[r²SCAN+rVV10] Ge4SeS3 (No. 2): VBM-referenced center of mass of the occupied S 3p partial DOS = -3.56 eV
[r²SCAN with HSE06 band edges] SnAlSbO6 (No. 163), W incorporated on the Sb sublattice (remark: further charges may be stable): zero-phonon line (ZPL) for hole capture at q = 0 = 3.05 eV, reorganization energy for hole capture by the q = 0 defect = 0.74 eV, avg. phonon energy (h⁺ capture at q = 0) = 87 meV, Huang–Rhys factor (lower bound) for hole capture in the 0 charge state = 8.5, classical activation barrier to radiationless hole capture at a centre of charge 0 = 1.80 eV, emission peak energy for radiative hole capture in charge state 0 = 2.31 eV
[DFT-HSE06] AlIn4As3Sb2 (No. 44): theoretical smallest valence-to-conduction band gap at the same k-point = 0.426 eV, hole effective mass (harmonic mean over directions) = 0.080 m0
[derived from the RPA on the spins' coupling (on r²SCAN+U's orbitals)] NiTiTeO6 (P42nm) (remark: too small to rank the orders): ΔE_RPA = E(FM) − E(lowest antiparallel order) = 4 meV per magnetic atom